Computed values

We ran PBEsol on tetragonal BaMnPb2 [I4/mmm, no. 139] and found that its conventional cell volume (16 atoms) is 495.6 Å³ and its volume per atom is 30.97 Å³.